Q: What does PBEsol give for ZnS (P3m1) (+2% biaxial strain in the (11-20) plane)?
A: The calculated smallest direct gap is 1.857 eV.
Experiment gives unstrained ZnS (sphalerite, F-43m) a band gap of 3.6 eV.

Task: estimate the r²SCAN + SOC result for FrLi2P (Pmmn, No. 59).
Answer: VB spin splitting 0.00 meV, valence-band spin-splitting coefficient α 0.00 eV Å, SOC-induced conduction-band spin splitting 0.00 meV and conduction-band spin-splitting coefficient α 0.00 eV Å

Task: estimate the r2SCAN result for Mo5Ge3C (P63/mcm, No. 193).
Answer: optical dielectric constant (imaginary part, 633 nm) 21

Q: What does r²SCAN+rVV10 give for RbLaTeCl2 (Cmcm)?
A: The m_h* along a is 4.6 m_e and the hole effective mass along the c axis is 9.0 m_e.

Task: estimate the r2SCAN result for La3Ru2Sn3 (C2/m, No. 12).
Answer: density of states at the Fermi level with spin-orbit coupling 0.60 per eV per atom

Task: estimate the r2SCAN result for Ta2Nb10RuAu3 (Pmmm, No. 47).
Answer: calculated band gap including spin-orbit coupling 0.00 eV

Q: What does r2SCAN give for CoSn4Bi (C2/c, No. 15)?
A: The bare plasma frequency ω_pl is 3.61 eV, the √⟨v_F²⟩ is 4.89 ×10⁵ m/s, the ρ_0λ product is 20.4 ×10⁻¹⁶ Ω m², the smallest principal plasma frequency is 2.75 eV, the highest plasma frequency ω_p in any direction is 4.28 eV and the ρλ product along the best axis is 15.3 ×10⁻¹⁶ Ω m².

Task: estimate the r2SCAN result for Ga2C (P-1, No. 2).
Answer: ρ_calc 4.97 g/cm^3, formation energy ΔE_cp relative to the most competing phases 57 meV/atom, E_coh per atom 4.37 eV/atom and total density of states (TDOS) at E_F 0.15 per eV per atom